Computed values

tetragonal TiH2 / r2SCAN meta-GGA / Ti-3d N(EF) per eV per Ti atom: 0.84 / H-1s N(EF) per eV per H atom: 0.001
CaGaGe3 (P21/m, no. 11) / r2SCAN meta-GGA / Ca-3d N(EF) per eV per Ca atom: 0.19 / Ga-4s N(EF) per eV per Ga atom: 0.032 / Ga-4p N(EF) per eV per Ga atom: 0.069 / Ge-4s N(EF) per eV per Ge atom: 0.025 / Ge-4p N(EF) per eV per Ge atom: 0.20